r²SCAN predicts that Nb5Ge3B (P63/mcm, no. 193) has a bulk resistivity at room temperature of 46.0 μΩ·cm.